First-principles data

Within r2SCAN meta-GGA, NiAs-type VP (space group P63/mmc) is found to have a bulk modulus K of 122 GPa.
Within r2SCAN meta-GGA, cubic Y6Mg23C (space group No. 225) is found to have a bulk modulus K of 44 GPa.
Within PET-MAD-S 1.6 (machine-learned potential), SrCd2N2 (space group P-3m1) is found to have a bulk modulus K of 95 GPa.
Within DFT (PBEsol), Mg2Zn5S5Te2 (space group R3m) is found to have a bulk modulus K of 61 GPa.
Rb2AgRhCl6 (space group Fm-3m) was studied in r2SCAN+rVV10, where its bulk modulus K equals 41 GPa.
Within DFT (PBEsol), Ba2CuAl (space group R3m) is found to have a bulk modulus K of 12 GPa.
tetragonal LaMnCoP2 (space group No. 119) was studied in PET-OMat-S (machine-learned potential), where its bulk modulus K equals 113 GPa.
Within r2SCAN meta-GGA, monoclinic ZnTiSiO5 (space group No. 9) is found to have a bulk modulus K of 133 GPa.
Within r2SCAN+U, tetragonal Ca2NiF6 (space group No. 136) is found to have a bulk modulus K of 86 GPa.
hexagonal Sc5Si3 (space group No. 193) was studied in r2SCAN meta-GGA, where its bulk modulus K equals 92 GPa.
AgCuIn2Te4 (space group I-42m) was studied in r2SCAN+rVV10, where its bulk modulus K equals 49 GPa.
monoclinic Y6C3S2 (space group No. 12) was studied in r2SCAN meta-GGA, where its bulk modulus K equals 92 GPa.
CoRh2Pt9 (space group P4/mmm) was studied in r2SCAN meta-GGA, where its bulk modulus K equals 256 GPa.
Within r2SCAN meta-GGA, orthorhombic Ag7Mg (space group No. 69) is found to have a bulk modulus K of 95 GPa.
Within DFT-LDA, Ba2AlTaO6 (space group Fm-3m) is found to have a bulk modulus K of 190 GPa.
Within r2SCAN+U+rVV10, triclinic Na4Ni5O10 (space group No. 2) is found to have a bulk modulus K of 126 GPa.
monoclinic CoSe5 (space group No. 10) was studied in r2SCAN meta-GGA, where its bulk modulus K equals 48 GPa.
Within r2SCAN+rVV10, gratonite (Pb9As4S15) is found to have a bulk modulus K of 35 GPa.
Within r2SCAN meta-GGA, monoclinic LiAg2Ga3O6 (space group No. 12) is found to have a bulk modulus K of 147 GPa.
Within r2SCAN meta-GGA, orthorhombic Nb4ZnC2 (space group No. 63) is found to have a bulk modulus K of 219 GPa.
Within DFT (PBEsol), SrHg (space group Pm-3m) is found to have a bulk modulus K of 34 GPa.
Ti5SSe9 (space group P3m1) was studied in rVV10, where its bulk modulus K equals 39 GPa.
Within r2SCAN meta-GGA, rhombohedral V4C3N (space group No. 166) is found to have a bulk modulus K of 322 GPa.
Within r2SCAN meta-GGA, orthorhombic LuB3 (space group No. 55) is found to have a bulk modulus K of 158 GPa.